| crystal | space group | method | result |
|---|---|---|---|
| Ruddlesden-Popper Sr2SnO4 | I4/mmm | HSE | unit cell volume 207.8 Å³; number of formula units Z 2 |
| Ta-Ag-In compound TaAg2In | F-43m | PET-OMAD-S (machine-learned potential) | unit cell volume (Z = 4) 286.6 Å³ |
| Nb2CN | Fd-3m | r²SCAN | unit cell volume (Z = 16) 707.9 Å³; volume per atom 11.06 Å³ |
| magnesium beryllium nitride (MgBe2N2) | P-3m1 | GGA-PBEsol | unit cell volume (5 atoms) 38.27 Å³ |
| Ba4BiOTe | Cmcm | r²SCAN+rVV10 | cell volume V 1014 Å³; number of atoms in the cell 28; volume per atom 36.22 Å³ |
| Zr-Co compound ZrCo | Cmcm | r²SCAN | cell volume V (8 atoms) 131.2 Å³ |
| MgZnO2 | Pmm2 | rigid-ion Morse (force field) | unit cell volume 111.5 Å³; number of formula units Z 3 |
| scheelite-type BiAsO4 | - | r²SCAN+rVV10 | conventional cell volume 300.7 Å³; number of atoms in the cell 24 |
| SrCdIn2Ge | I4mm | r²SCAN+SOC | conventional cell volume (Z = 2) 265.2 Å³; volume per atom 26.52 Å³ |
| BeSnAsP | Cc | r²SCAN | cell volume V (Z = 4) 336.3 Å³; volume per atom 21.02 Å³ |
| EuGe2-type CaSi2 | - | GGA-PBEsol | cell volume 62.53 Å³; number of formula units Z 1 |
| RaAg2SiSe4 | I222 | r²SCAN | unit-cell volume (16 atoms) 439.5 Å³ |
| CsGeI3 | P21/m | GGA-PBEsol | unit cell volume 418.3 Å³; number of atoms in the cell 10 |
| Zr-Ga compound Zr2Ga | P6_3/mmc | vdW-DF-C09 | cell volume V 116.9 Å³; number of formula units Z 2; volume per atom 19.49 Å³ |
| Na2LiBO3 | P-1 | r²SCAN | conventional cell volume 147.0 Å³; number of formula units Z 2 |
| Rb2LaSbTe3S | Pm | PET-OMat-S+D3(BJ) (machine-learned potential) | unit cell volume (Z = 1) 288.1 Å³; volume per atom 36.01 Å³ |
| vanadium tantalum niobium carbide (VTaNbC3) | I4mm | GGA-PBE | cell volume 127.5 Å³; number of formula units Z 2; volume per atom 10.63 Å³ |
| Ga2PSb | R3m | optB88-vdW | conventional cell volume (hexagonal axes) 604.4 Å³; number of formula units Z 6 |
| monoclinic LiYO2 | - | r²SCAN+rVV10 | unit cell volume 205.4 Å³; number of formula units Z 4 |
| Zr-Rh-Cu-Ga compound ZrRhCuGa | F-43m | r²SCAN | unit cell volume (Z = 4) 245.4 Å³ |
| Ba2ZnIn | P4/mmm | HSE | volume of the unit cell 150.1 Å³; number of atoms in the cell 4 |
| zinc-blende CdS | - | r²SCAN+rVV10 | unit-cell volume (Z = 4) 200.3 Å³ |
| cobalt platinum telluride (CoPt2Te4) | P-3m1 | r²SCAN+rVV10 | cell volume V (Z = 11) 1775 Å³; volume per atom 23.05 Å³ |
| orthorhombic BaCu2S2 | - | SevenNet-l3i5+D3(BJ) (machine-learned potential) | volume of the unit cell 372.7 Å³; number of atoms in the cell 20 |
| lithium niobium sulfide (LiNbS3) | R3c | GGA-PBEsol | volume of the conventional unit cell (hexagonal axes) 560.6 Å³; number of formula units Z 6 |
| V-W-Ir-Ni compound VWIrNi | Pmmm | GGA-PBEsol | unit cell volume (Z = 1) 52.53 Å³ |
| FeOTe | Cmmm | r²SCAN | volume of the unit cell 102.0 Å³; number of atoms in the cell 6; volume per atom 17.00 Å³ |
| lanthanum aluminum selenide (La3AlSe2) | Immm | r²SCAN+rVV10 | cell volume (12 atoms) 356.3 Å³; volume per atom 29.69 Å³ |
| ScSi2NbO8 | I-4m2 | r²SCAN | unit cell volume 249.8 Å³; number of formula units Z 2 |
| NiTl3 | P42/mnm | r²SCAN | cell volume 379.7 Å³; number of atoms in the cell 16; volume per atom 23.73 Å³ |
| sodium iron oxide (Na3Fe4O8) | P-1 | r²SCAN+U+rVV10 | unit cell volume 333.9 Å³; number of formula units Z 2 |
| lanthanum promethium copper sulfide (La2PmCuS5) | Cmc2_1 | r²SCAN | cell volume (36 atoms) 815.4 Å³; volume per atom 22.65 Å³ |